Computed values

| Formula | Symmetry | Functional | Result | observed |
|---|---|---|---|---|
| IrSc2Sr3O9 | P-3m1, trigonal | r²SCAN | distance to the convex hull 0.0 meV per atom; cohesive energy per atom 5.91 eV per atom; volumetric mass density 5.82 g/cc; formation energy per atom including spin-orbit coupling -2.843 eV per atom | - |
| RbInO2 | R-3m | r²SCAN | distance to the convex hull 0.0 meV per atom; cohesive energy per atom 3.94 eV per atom; volumetric mass density 6.22 g/cc | - |
| NpBa2Na3S6 | C2/m, monoclinic | r2SCAN+rVV10 | distance to the convex hull 61 meV per atom; cohesive energy per atom 4.38 eV per atom; volumetric mass density 4.07 g/cc; formation energy per atom including spin-orbit coupling -1.789 eV per atom | - |
| Sc6Ba5O14 | Cmc21, orthorhombic | r²SCAN | distance to the convex hull 128 meV per atom; cohesive energy per atom 6.33 eV per atom; volumetric mass density 4.26 g/cc | - |
| C9H19B10N | P-1 | r2SCAN+rVV10 | distance to the convex hull 174 meV per atom; cohesive energy per atom 4.75 eV per atom; volumetric mass density 1.24 g/cc | - |
| cadmium hydroxyfluoride | P212121, orthorhombic | r²SCAN | distance to the convex hull 0.0 meV per atom; cohesive energy per atom 3.48 eV per atom; volumetric mass density 5.38 g/cc | - |
| Ni3Ag4Sb2O10 | C2/m, monoclinic | r2SCAN+U | distance to the convex hull 0.0 meV per atom; volumetric mass density 6.62 g/cc; formation energy per atom including spin-orbit coupling -1.125 eV per atom | - |
| Tl2Ca(CO3)2 | R-3m | r2SCAN+rVV10 | distance to the convex hull 0.0 meV per atom; cohesive energy per atom 5.39 eV per atom; volumetric mass density 5.93 g/cc; formation energy per atom including spin-orbit coupling -1.774 eV per atom | - |
| BiAgNa2 | Cmcm, orthorhombic | r2SCAN+rVV10 | distance to the convex hull 10 meV per atom; cohesive energy per atom 2.33 eV per atom; volumetric mass density 5.62 g/cc; formation energy per atom including spin-orbit coupling -0.322 eV per atom | - |
| ThI3Cl | C2/m, monoclinic | r2SCAN+rVV10 | distance to the convex hull 59 meV per atom; cohesive energy per atom 4.05 eV per atom; volumetric mass density 5.12 g/cc; formation energy per atom including spin-orbit coupling -1.634 eV per atom | - |
| BZT (barium zinc tantalate) | - | r²SCAN | distance to the convex hull 0.0 meV per atom; cohesive energy per atom 6.38 eV per atom; volumetric mass density 7.92 g/cc; formation energy per atom including spin-orbit coupling -3.106 eV per atom | density = 7.944 g/cm³ (perovskite, theoretical density from lattice constants) |
| HgCaNa2Sb2 | Pmc21, orthorhombic | r2SCAN+rVV10 | distance to the convex hull 0.0 meV per atom; cohesive energy per atom 2.48 eV per atom; volumetric mass density 5.36 g/cc; formation energy per atom including spin-orbit coupling -0.694 eV per atom | - |